## V2MoPt8 [#12]
r²SCAN results
net moment: 0.0 μB per atom

## LiCa7Sn4Se16 [#12]
r²SCAN results
net moment: 0.0 μB per atom

## Ba3Ta6Si4O26 [P-62m]
HSE results
net moment: 0.0 μB per atom

## Rb2LiYbF6 [#225]
r²SCAN results
net moment: 0.1 μB per atom

## LiVCl4 [#13]
r2SCAN+rVV10 results
remark: the magnetic order is undecided
net moment: 0.3 μB per atom

## K3ZnF6 [#2]
r²SCAN results
net moment: 0.1 μB per atom

## AlNiP [#194], lattice parameters set to MgNiP values
DFT-LDA results
net moment: 0.0 μB per atom

## Ag7AlF12 [#2]
r²SCAN results
net moment: 0.0 μB per atom